DFT results

Calculations on Ag<sub>2</sub>PdSn (space group Pmmn) with PET-OMat-S (machine-learned potential) yield a unit cell volume of 145.6 Å³ and a number of atoms in the cell of 8.
With rev-vdW-DF2, we obtain for Sn3SSe5 (space group P3m1) a unit-cell volume (Z = 1) of 231.4 Å³ and a volume per atom of 25.71 Å³.
Calculations on Ag3NO3Se (space group R3c) with r2SCAN+rVV10 yield a unit cell volume (hexagonal axes) of 697.3 Å³ and a number of formula units Z of 6.
Calculations on Ni<sub>2</sub>AuInSb (space group P3m1) with r²SCAN yield a cell volume of 84.94 Å³ and a number of atoms in the cell of 5.
With GAM, we obtain for TaRu<sub>3</sub> (space group Pm-3m) a conventional cell volume (4 atoms) of 58.84 Å³ and a volume per atom of 14.71 Å³.
With BEEF-vdW, we obtain for TaRu<sub>2</sub>In (space group Fm-3m) a unit-cell volume (16 atoms) of 260.8 Å³.
With SevenNet-l3i5 (machine-learned potential), we obtain for Sc<sub>2</sub>AsSb (space group Fd-3m) a conventional cell volume of 1469 Å³ and a number of formula units Z of 16.
Calculations on Mg<sub>5</sub>Ni (space group P4/mmm) with EAM (force field) (remark: doubtful: it relaxed to a cell whose proportions differ from the given one's by over 8%) yield a unit cell volume (6 atoms) of 124.5 Å³.
With r2SCAN+rVV10, we obtain for RaLa2SnOS (space group P4/nmm) a volume of the unit cell of 354.5 Å³ and a number of formula units Z of 2.
With HSE12s, we obtain for TaMo<sub>3</sub>Ir<sub>2</sub>Co<sub>2</sub> (space group Fmm2) a cell volume V of 444.6 Å³, a number of atoms in the cell of 32 and a volume per atom of 13.89 Å³.
Calculations on Sr2H2(BH4)I (space group Pmm2) with r²SCAN yield a unit cell volume (10 atoms) of 150.2 Å³ and a volume per atom of 15.02 Å³.
With PBE+D3, we obtain for BiAuH<sub>2</sub>F<sub>2</sub> (space group R3m) a volume of the unit cell (hexagonal axes, 18 atoms) of 270.8 Å³.
Calculations on BiMnO3 (space group Pm-3m) with rev-vdW-DF2 yield a cell volume V of 58.13 Å³ and a number of atoms in the cell of 5.
Calculations on BaSr<sub>3</sub>Ca<sub>4</sub>Sn<sub>4</sub> (space group Pm) with r²SCAN yield a volume of the unit cell (12 atoms) of 429.8 Å³.
With r²SCAN, we obtain for Ba<sub>3</sub>SrSc<sub>2</sub>Ta<sub>2</sub>O<sub>12</sub> (space group P4<sub>2</sub>/mcm) a cell volume V of 551.6 Å³ and a number of atoms in the cell of 40.
With PBE, we obtain for Ba<sub>2</sub>SbTaO<sub>6</sub> (space group P4/mmm) a unit cell volume of 154.9 Å³, a number of atoms in the cell of 10 and a volume per atom of 15.49 Å³.